{"compound": "Co3Ga", "space_group": "Pm-3m", "system": "-1% biaxial strain in the (001) plane", "method": "DFT (PBEsol)", "orbital moment of the most magnetic element [μB]": 0.084, "energy relative to the unstrained cell [meV/atom]": 0.758, "mean in-plane stress, positive in tension [GPa]": -1.143}